GGA-PBEsol run on CoPtCuAl5, (110)-oriented film, thickness ≈ 8 Å, Ni substituted for the outermost Al finished: DOS within ~0.2 eV of EF = 0.690 states/eV per atom, spin polarisation of the electronic states near the Fermi level = -31.13 %, maximum local spin moment = 1.436 μB